Calculated properties

Calculations on Cs$_{3}$Cu$_{2}$I$_{5}$ (Pnma) with HSEsol yield a volume of the conventional unit cell (Z = 4) of 1666 Å³. Calculations on 3R-copper indium oxide with PBEsol+D3 yield a unit-cell volume (hexagonal axes, 12 atoms) of 163.2 Å³ and a volume per atom of 13.60 Å³. Calculations on SnPtS$_{4}$ (P-4m2) with PBEsol yield a unit cell volume of 519.3 Å³ and a number of atoms in the cell of 24. Calculations on AsGa$_{2}$AlN$_{4}$ (P-4m2) with PBEsol yield a cell volume V of 96.68 Å³, a number of atoms in the cell of 8 and a volume per atom of 12.08 Å³. With r²SCAN, we obtain for InSbO$_{4}$ (indium antimonate) (P2$_{1}$/c) a volume of the conventional unit cell (Z = 4) of 287.8 Å³. Calculations on MgTa$_{6}$S$_{3}$ (I4/mmm) with r2SCAN+rVV10 yield a unit-cell volume (Z = 2) of 353.2 Å³ and a volume per atom of 17.66 Å³. Calculations on Ca$_{2}$MgHg$_{4}$Ga$_{3}$ (P-4m2) with r2SCAN+SOC yield a volume of the conventional unit cell of 226.0 Å³, a number of atoms in the cell of 10 and a volume per atom of 22.60 Å³. Calculations on Na3TiF7 (R3m) with PET-MAD-S 1.6+D3(BJ) (machine-learned potential) yield a unit cell volume (hexagonal axes) of 409.0 Å³ and a number of atoms in the cell of 33. Calculations on Ca2Ge (Pnma) with r²SCAN yield a volume of the conventional unit cell (12 atoms) of 333.5 Å³. Calculations on Th$_{4}$RhSn$_{4}$ (P-43m) with r²SCAN yield a unit cell volume (Z = 1) of 278.4 Å³ and a volume per atom of 30.93 Å³. With PBE, we obtain for L1₁-ordered PtCu a cell volume (hexagonal axes) of 84.27 Å³, a number of atoms in the cell of 6 and a volume per atom of 14.05 Å³. Calculations on Mg$_{3}$NiO$_{4}$ (Cmmm) with rigid-ion Morse (force field) yield a unit-cell volume (16 atoms) of 151.1 Å³. With r²SCAN, we obtain for La$_{2}$Zn$_{17}$ (R-3m) a cell volume (hexagonal axes) of 927.9 Å³ and a number of atoms in the cell of 57. Calculations on Hg$_{2}$Cd$_{3}$Te$_{5}$ (R3m) with PBEsol yield a volume of the conventional unit cell (hexagonal axes) of 1033 Å³, a number of formula units Z of 3 and a volume per atom of 34.42 Å³. Calculations on InGaAlPTe$_{3}$ (Cm) with PET-OMat-S (machine-learned potential) yield a cell volume V (14 atoms) of 425.3 Å³. Calculations on Y6NiBr10 (P-1) with HSE06 yield a cell volume (Z = 1) of 547.5 Å³ and a volume per atom of 32.21 Å³.